DFT results

Crystal; Space group; Theory; Remark; Result
tetragonal Ba2Fe2OSe2F2; I4/mmm, No. 139; DFT-LDA; other calculations of this phase find no net moment; total magnetic moment 7.84 μB/formula unit
tetragonal Ba4RhO6; I4/mmm, No. 139; r2SCAN meta-GGA; -; magnetic moment 1.07 μB/formula unit
tetragonal ThCoIrSi2; P4/nmm, No. 129; r2SCAN meta-GGA; -; magnetic moment 0.00 μB per formula unit
orthorhombic germane (GeH4); P212121, No. 19; HSE06+D3; -; total spin moment 0.00 μB/formula unit
tetragonal Co4Ni; I4/m, No. 87; r2SCAN meta-GGA; -; magnetic moment per formula unit 7.86 μB
monoclinic Na2MnO3; C2/m, No. 12; GGA-PBEsol; not the ground state; total spin moment 3.0 μB/formula unit
CuBe8C4; Pm-3m; r2SCAN+rVV10; -; magnetic moment 0.00 μB/formula unit
triclinic MnFeB2O6; P-1, No. 2; r2SCAN meta-GGA; -; magnetic moment per formula unit 0.00 μB
Cs2NpBr6; Fm-3m; r2SCAN+U; -; magnetic moment 0.00 μB per formula unit
Li7NbO6; R3; r2SCAN meta-GGA; -; magnetic moment 0.00 μB per formula unit
monoclinic TiIrBr6; C2/c, No. 15; rev-vdW-DF2; another spin order may be lower; net moment per formula unit 1.00 μB
Fe2SiO4; Pnma; MS2; -; total magnetic moment 0.00 μB per formula unit